First-principles data

Q: What does Boltzmann equation in PET-MAD, on a structure that the potential relaxed and DFT didn't give for BaPbAl4O8 in Pm, monoclinic (temperature: 300)?
A: The share of the lattice thermal conductivity that is tunnelling between modes at 300 K by the Boltzmann equation in a learned potential is 41.95 %, the share of the heat-carrying phonons' scattering that is by four-phonon collisions at 300 K by the Boltzmann equation in a learned potential is 14.5 %, the free path beyond which half of the heat is carried at 300 K by the Boltzmann equation in a learned potential is 1.5 nm, the lattice thermal conductivity along a at 300 K by the Boltzmann equation in a learned potential is 1.48 W/(m K), the lattice thermal conductivity along b at 300 K by the Boltzmann equation in a learned potential is 1.90 W/(m K) and the lattice thermal conductivity along c at 300 K by the Boltzmann equation in a learned potential is 1.31 W/(m K).

Q: What does rev-vdW-DF2 give for wurtzite copper(I) hydride?
A: The bulk modulus is 111 GPa.
When it is measured, the bulk modulus is 72.5 GPa (298 K, DAC XRD compression).